gallium aluminum oxide (GaAlO<sub>3</sub>) (space group R32) was studied in MACE-MPA-0 (machine-learned potential), where its volume of the conventional unit cell (hexagonal axes) equals 280.0 Å³ and its number of formula units Z equals 6.